Calculated properties

crystal, space group, method, result
Cu3Au-type Pt3Pb, -, vdW-DF2, cell volume 79.37 Å³; number of atoms in the cell 4
Al3P2As, Pmm2, PBEsol, unit-cell volume 254.6 Å³; number of formula units Z 2; volume per atom 21.22 Å³
PaHfCo2, P21/m, r2SCAN, unit cell volume (8 atoms) 134.6 Å³
chalcopyrite CdSiSb2, -, HSE06+D3, cell volume 460.6 Å³; number of atoms in the cell 16
MgCd2SnS4, P3m1, PBEsol, conventional cell volume (Z = 1) 208.1 Å³; volume per atom 26.02 Å³
CdHgZn3S5, R3m, SevenNet-0 (machine-learned potential), conventional cell volume (hexagonal axes) 680.4 Å³; number of atoms in the cell 30
Al3PAsSb, P3m1, r2SCAN, cell volume 144.7 Å³; number of formula units Z 1; volume per atom 24.12 Å³
ZnSiN2, P-6m2, PBEsol, conventional cell volume (Z = 1) 40.08 Å³; volume per atom 10.02 Å³
Li4OCl2, I4/mmm, r2SCAN, cell volume (14 atoms) 184.7 Å³
AgBSi, P63/mmc, PET-OMAD-S (machine-learned potential), conventional cell volume (6 atoms) 83.29 Å³; volume per atom 13.88 Å³
CoAl5, P4/mmm, LDA, unit-cell volume 85.73 Å³; number of atoms in the cell 6
Co2WSiGe, Cmcm, r2SCAN, conventional cell volume (20 atoms) 253.7 Å³; volume per atom 12.68 Å³
Rb3Li2I5, Immm, r2SCAN, volume of the unit cell 776.8 Å³; number of formula units Z 2
MoPt3Cu2, P4/mmm, mBEEF, unit cell volume (6 atoms) 81.39 Å³
LaPt2Si2, I4/mmm, r2SCAN, cell volume V (10 atoms) 183.6 Å³; volume per atom 18.36 Å³
InAlP2, P3m1, GFN1-xTB (tight binding), conventional cell volume 95.25 Å³; number of formula units Z 1; volume per atom 23.81 Å³
YBiO2Br2, R3m, r2SCAN, unit cell volume (hexagonal axes) 406.6 Å³; number of formula units Z 3
Chevrel-phase Mo3Te4, -, r2SCAN+D4, unit cell volume (hexagonal axes) 1082 Å³; number of atoms in the cell 42
CaSnTe2, R-3m, PBEsol, "cell volume (hexagonal axes, Z = 3) 378.9 Å³"
Dy3Ni6Ga2, Im-3m, r2SCAN, volume of the conventional unit cell 685.1 Å³; number of atoms in the cell 44
CoMg2In2, P4/mmm, mBEEF, cell volume 112.7 Å³; number of atoms in the cell 5
La3RhPd, P21/c, r2SCAN, unit cell volume 569.8 Å³; number of atoms in the cell 20
6H-ZnS, -, Stillinger-Weber (force field), unit cell volume (Z = 6) 237.0 Å³
Y3RhAl3Ge2, P-62m, r2SCAN, unit cell volume (Z = 1) 176.8 Å³; volume per atom 19.64 Å³
HfTiZn2Al4, P4/mmm, r2SCAN, cell volume 125.7 Å³; number of formula units Z 1
CoNi2Ge4, C2/m, MACE-MPA-0 (machine-learned potential), unit cell volume 202.8 Å³; number of formula units Z 2
w-InN, -, PBEsol+D3(BJ), volume of the conventional unit cell 60.82 Å³; number of atoms in the cell 4; volume per atom 15.21 Å³
SrAu4Zn, C2/m, r2SCAN, volume of the conventional unit cell (24 atoms) 507.8 Å³; volume per atom 21.16 Å³
Cd5STe2Se2, C2/m, MACE-MPA-0 (machine-learned potential), unit-cell volume 505.6 Å³; number of formula units Z 2
TaIrB, Pnma, r2SCAN, unit-cell volume (Z = 4) 149.8 Å³
FeCo2NiN, P4/mmm, rVV10, unit-cell volume 53.25 Å³; number of atoms in the cell 5; volume per atom 10.65 Å³
Ca2Pt3InGe4, P-4m2, r2SCAN, volume of the conventional unit cell (10 atoms) 196.4 Å³